DFT results

BaSnS3 in Pnma, (011) surface, ending in S over Sn, from the bulk band edges by r2SCAN+rVV10 → valence band maximum below the vacuum level 5.79 eV
GaAl2N2P in P3m1, (11-20) surface, 10.0 Å film by r2SCAN+D3(BJ) → valence band maximum below the vacuum level 4.64 eV
ordered InP₀.₅As₀.₅(100) slab in Pmn2₁, 10.6 Å thick film by MGGAC → valence band maximum below the vacuum level 5.64 eV
AgAl(SO₄)₂(001) slab in C2/m, outermost layer a half-occupied layer of Ag, subsurface O, from the bulk band edges by r2SCAN meta-GGA → valence band maximum below the vacuum level 5.83 eV
strontium yttrium scandium telluride (SrYScTe₄) in P2/m, (111) slab, outermost layer Te, subsurface SrYScTe₂, from the bulk band edges by HSE06 hybrid DFT → valence band maximum below the vacuum level 4.92 eV
AsPO₄(011) slab in Pnma, outermost layer As, subsurface O, from the bulk band edges by r2SCAN+rVV10 → valence band maximum below the vacuum level 8.29 eV
Sb2S3 in C2/m, (20-1) surface, ending in SbS over SbS and S, from the bulk band edges by HSE06 hybrid DFT → valence band maximum below the vacuum level 5.29 eV
silver hafnium telluride (Ag₂HfTe₃) in C2/m, (201̄) slab, outermost layer Te, subsurface Te and HfTe, from the bulk band edges by r2SCAN+rVV10 → valence band maximum below the vacuum level 5.08 eV
hafnium titanium nickel antimonide (HfTi₂Ni₄Sb₄) in I4̄2m, (101) slab, outermost layer a half-occupied layer of Sb, subsurface Ni, from the bulk band edges by HSE06 hybrid DFT → valence band maximum below the vacuum level 4.84 eV
intermetallic CaMnSn(100) slab in P4/nmm, outermost layer a half-occupied layer of CaMnSn, subsurface CaMnSn, from the bulk band edges by r2SCAN meta-GGA → valence band maximum below the vacuum level 3.77 eV
strontium magnesium rhodium oxide (Sr₂MgRhO₆) in I4/m, (110) slab, outermost layer Sr₂O₂, subsurface O, from the bulk band edges by HSE06 hybrid DFT → valence band maximum below the vacuum level 5.21 eV
C₂H₇N₄NaO₂(011) slab in Pnma, outermost layer H, subsurface H₃N, from the bulk band edges by HSE06 hybrid DFT → valence band maximum below the vacuum level 6.89 eV
cadmium tin oxide (CdSnO₃) in R3c, (112̄0) slab, 11.1 Å thick film by PBEsol+D3 → valence band maximum below the vacuum level 6.37 eV
RuPS in P21/c, (100) surface, ending in S over Ru, from the bulk band edges by r2SCAN meta-GGA → valence band maximum below the vacuum level 5.43 eV
La₂AgP₂O(403̄) slab in C2/m, outermost layer P, subsurface O, from the bulk band edges by r2SCAN meta-GGA → valence band maximum below the vacuum level 3.73 eV
YSeO₃F(001) slab in P2₁/c, 10.6 Å thick film by rSCAN → valence band maximum below the vacuum level 7.66 eV